When the BiNbZr (001) surface [I4/mmm] is calculated with r²SCAN+rVV10, the work function is 3.36 eV.
When V2CaSr2O8 [Cm] is calculated with r2SCAN meta-GGA, the energy relative to the composition-weighted average of Ca3V2O8 and Sr3V2O8 in their C2/m forms is 6.194 meV atom⁻¹.
We ran HSE06+BSE on Zr3GeO8 [I-42m] (+1% biaxial strain in the (110) plane) and found that its binding energy Eb of the lowest-energy direct exciton is 0.591 eV, its optical gap (lowest bright exciton) is 5.463 eV and its 589 nm refractive index with excitonic contributions included is 2.237.
We ran r²SCAN+rVV10 shifted to the HSE06 gap on GaCs6Sb3 [P21/m] and found that its refractive index n for 589 nm light polarised at 5° to the c axis is 3.04, its n (E ∥ b, λ = 589 nm) is 2.94 and its 589 nm index of refraction with vibration direction approximately normal to (100) is 3.68.
When KNaGa2Sb8 [Pmn21] (temperature: 300) is calculated with r²SCAN+rVV10, the largest principal value of the r2SCAN BTE lattice thermal conductivity tensor at 300 K is 1.61 W/(m·K), the κL (avg., isotopically pure, 300 K, r2SCAN-BTE) is 0.80 W/(m·K), the fractional four-phonon contribution to the inverse lifetime of heat-carrying phonons at 300 K from Boltzmann transport theory at the r2SCAN level is 18.4 %, the mean free path above which phonons carry half of the heat at 300 K (Boltzmann transport, r²SCAN) is 9.7 nm, the aa component of the lattice thermal conductivity tensor at 300 K (BTE with r2SCAN force constants) is 1.61 W/(m·K) and the lattice thermal conductivity along the b axis at 300 K (BTE, r2SCAN) is 0.37 W/(m·K).
When Zn2SrGe2 [P4/nmm] is calculated with r2SCAN meta-GGA, the atomic volume is 20.2 Å³/atom.
We ran r²SCAN + SOC on valence-band holes in Sr5P3O12F [P63/m] (remark: The holes are so heavy that they may hop rather than move in bands, which the calculation assumes) and found that its S (600 K, doping 1e+18 cm⁻³) is 813 μV K⁻¹, its S (600 K, doping 1e+19 cm⁻³) is 614 μV K⁻¹, its S (600 K, doping 1e+20 cm⁻³) is 416 μV K⁻¹ and its S (600 K, doping 1e+21 cm⁻³) is 218 μV K⁻¹.
We ran DFT (PBEsol) on Mg2PbSeTe2 [Cm] (constrained to the PbCd2SeTe2 lattice) and found that its CBM effective mass is 0.62 m_e.
We ran r2SCAN meta-GGA on Zn4MgSr [F-43m] (remark: elastically unstable) and found that its stiffness matrix element C11 is 46.2 GPa, its stiffness matrix element C12 is 55.3 GPa and its stiffness matrix element C44 is 29.3 GPa.
We ran r2SCAN meta-GGA on rhombohedral Nb2PbO6 [R3m] and found that its mean Pb Bader volume is 23.6 Å3, its mean Nb Bader volume is 9.1 Å3 and its mean O Bader volume is 13.7 Å3.
When GaZr2Y2Sb [I4mm] is calculated with r2SCAN meta-GGA, the plasma energy ħω_p is 2.86 eV, the rms Fermi velocity ⟨v_F²⟩^(1/2) is 3.03 ×10⁵ m/s, the electrical resistivity times electron MFP is 20.2 ×10⁻¹⁶ Ω m², the lowest plasma frequency ωp is 2.33 eV, the maximum Drude plasma frequency is 3.09 eV and the product of bulk resistivity and mean free path (ρ0λ) along the optimal axis is 17.4 ×10⁻¹⁶ Ω m².
We ran r²SCAN+rVV10 on NiSnTe3 [P-1] and found that its ΔEf is -0.22 eV per atom.
When NaTl2SnCl5 [Cmc21] is calculated with r²SCAN+rVV10, the energy above the hull (EAH) is 76 meV atom⁻¹, the E_coh per atom is 3.12 eV per atom, the calculated density is 4.68 g/cc and the formation energy with SOC is -1.315 eV per atom.
We ran r2SCAN meta-GGA on ordered Hf0.5Ti0.5SnC2 [P3m1] and found that its CBM effective mass is 0.54 m_e.
When Pt3Rb4S5 [Fmmm] is calculated with r2SCAN meta-GGA, the atomic volume is 26.8 Å³/atom.
We ran PET-OMat-S (machine-learned potential) on the LaMg3 (0001) surface [P63/mmc] (d_slab = 10.5 Å) and found that its surface formation energy is 0.71 J/m².